Calculated properties

1. SrNiC₂ [Amm2, orthorhombic]: r²SCAN + SOC (remark: The undoped crystal's own electrons and holes change the coefficient by 10 μV/K or more up to 10¹⁹ per cm³ at 300 K, up to 10²⁰ at 600 K and up to 10²¹ at 900 K, and the second set's often at heavier doping and lower temperature too. Those values, of which some even have their sign reversed, hang on the gap, and on giving electrons and holes the same relaxation time. r2SCAN usually makes a gap too narrow. HSE06 gives these bands a gap of 0.51 eV) undoped Seebeck coefficient (300 K) -35 μV/K, undoped Seebeck coefficient (600 K) -41 μV/K, undoped Seebeck coefficient (900 K) -41 μV/K
2. InMo₃Se₃ [P6₃/m, hexagonal]: HSE06 + SOC undoped Seebeck coefficient (a, 300 K) 12 μV/K, undoped Seebeck coefficient (a, 600 K) -4 μV/K, undoped Seebeck coefficient (a, 900 K) -46 μV/K, undoped Seebeck coefficient (c, 300 K) 8 μV/K, undoped Seebeck coefficient (c, 600 K) 2 μV/K, undoped Seebeck coefficient (c, 900 K) -1 μV/K